Calculated properties

## a-HfSiO₄ with a largely disordered Tl₃Hf overlayer, interfacial oxygen 7 nm⁻²
r²SCAN results
remark: a learned potential made the glass
work function of the parted electrode: 3.862 eV

## Mg5NiAu6 [Immm]
r²SCAN results
colour CIELAB (L*): 90
colour CIELAB (a*): 0.00
colour CIELAB (b*): 1
colour CIELAB (C*): 1